When SmCoGe (space group Pnma, orthorhombic) is calculated with r2SCAN, the Néel temperature TN with the 4f magnetic moments neglected is 320 K, the mean-field transition temperature TMF without 4f moments is 428 K, the paramagnetic Curie temperature θp with 4f moments omitted is -265 K, the magnon bandwidth is 291 meV and the largest spin-wave velocity is 76 km s⁻¹.